First-principles data

Ta2CS (Amm2) by PBEsol -> unit cell volume 341.0 Å³, number of formula units Z 6
Y3Ni3AsP2 (P-62m) by PBE -> unit cell volume 151.8 Å³, number of formula units Z 1
CaBe2PAs (I4mm) by TM -> cell volume 161.1 Å³, number of atoms in the cell 10
gallium aluminum phosphide Ga4AlP5 (Imm2) by PET-OMat-S (machine-learned potential) -> cell volume 417.4 Å³, number of formula units Z 2
ZrHSe (P-6m2) by r²SCAN+rVV10 -> cell volume 42.48 Å³, number of formula units Z 1
Mg-Ni-Ga compound Mg2NiGa2 (C2/m) by r2SCAN -> cell volume (Z = 4) 340.4 Å³, volume per atom 17.02 Å³
copper indium aluminum telluride CuInAlTe4 (P21/m) by r²SCAN+rVV10 -> unit-cell volume 842.5 Å³, number of atoms in the cell 28, volume per atom 30.09 Å³
NbO2 (niobium(IV) oxide) (P21/c) by r2SCAN -> volume of the unit cell 140.6 Å³, number of atoms in the cell 12, volume per atom 11.72 Å³
barium silicide Ba5Si3 (I4/mcm) by PBE -> unit cell volume 1195 Å³, number of formula units Z 4
Mg2LaZnP3 (P63/mmc) by PET-OMAD-S+D3(BJ) (machine-learned potential) -> volume of the conventional unit cell 299.9 Å³, number of formula units Z 2, volume per atom 21.42 Å³
ThNiSi (I41md) by r²SCAN+rVV10 -> cell volume V 230.9 Å³, number of atoms in the cell 12
Ge3N4 (trigermanium tetranitride) (I-43d) by LDA -> volume of the conventional unit cell 304.7 Å³, number of atoms in the cell 28
Hf-Nb-Pt compound HfNbPt14 (Cmmm) by PET-MAD-S 1.6 (machine-learned potential) -> volume of the unit cell 499.5 Å³, number of atoms in the cell 32
CuIn2Al2F15 (P-1) by r²SCAN+rVV10 -> unit-cell volume (40 atoms) 466.8 Å³
V-Cr-Mo compound VCr5Mo (P21/m) by MACE-MPA-0 (machine-learned potential) -> cell volume (Z = 2) 177.4 Å³, volume per atom 12.67 Å³
TaNbMo2S8 (Imm2) by GFN1-xTB (tight binding) -> volume of the conventional unit cell 412.3 Å³, number of formula units Z 2
rhombohedral germanium(II) selenide (R3m) by LDA -> volume of the conventional unit cell (hexagonal axes, 6 atoms) 127.1 Å³
Ba-Ag-In-Sn compound BaAg2InSn (Imm2) by PET-OMat-S (machine-learned potential) -> cell volume (10 atoms) 281.6 Å³
Ti-Fe-In compound TiFe4In (F-43m) by r2SCAN (remark: doubtful) -> unit cell volume 330.8 Å³, number of formula units Z 4, volume per atom 13.78 Å³
caesium silver bismuth chloride double perovskite (Fm-3m) by SevenNet-0 (machine-learned potential) -> cell volume 1316 Å³, number of formula units Z 4
Sn (elemental tin) (P63/mmc) by vdW-DF-cx -> volume of the conventional unit cell 287.3 Å³, number of atoms in the cell 8, volume per atom 35.91 Å³
Ni-In-Ga compound Ni3InGa2 (P6/mmm) by r2SCAN -> cell volume V 88.62 Å³, number of formula units Z 1, volume per atom 14.77 Å³
Zr(HPO3)2 (zirconium phosphite) (P-3m1) by r2SCAN -> unit cell volume (11 atoms) 144.3 Å³, volume per atom 13.12 Å³
yttrium gold sulfide YAuS3 (C2/c) by PET-MAD-S 1.6+D3(BJ) (machine-learned potential) -> conventional cell volume (20 atoms) 452.8 Å³
titanium niobium oxide TiNb3O8 (Immm) by LDA -> unit cell volume (Z = 2) 267.8 Å³
SrPa2B2O8 (R-3m) by r²SCAN+rVV10 -> volume of the conventional unit cell (hexagonal axes) 411.5 Å³, number of atoms in the cell 39
sodium hafnium bromide Na2HfBr6 (C2/m) by PET-MAD-S 1.6 (machine-learned potential) -> volume of the conventional unit cell (Z = 2) 563.5 Å³, volume per atom 31.31 Å³
Ta3Pt (Pm-3n) by MACE-MPA-0 (machine-learned potential) -> conventional cell volume 136.7 Å³, number of formula units Z 2
VPO5 (C2/m) by PBE+U -> conventional cell volume 342.5 Å³, number of formula units Z 4
CuAu-ordered Ga2SbAs by LDA -> volume of the conventional unit cell (4 atoms) 100.7 Å³
Nb-W compound NbW (Pm-3m) by r2SCAN -> unit cell volume 33.70 Å³, number of formula units Z 1
Cd2OS (I-42d) by SG4 -> volume of the unit cell (Z = 4) 321.6 Å³